Computed values

Crystal & Case & Theory & Remark & Result \\
\hline
α-aluminium oxide & Zn substituting for Al next to La substituting for Al & HSE06 & La_Al–Zn_Al(+3) may not be converged; the host may rearrange around La_Al–Zn_Al(+3); another spin is within 0.1 eV & net spin moment (charge +3) 4 μB \\
α-gallium(III) nitride & Sn substituting for Ga next to B substituting for Ga & HSE06 & - & net spin moment (charge +1) 0 μB \\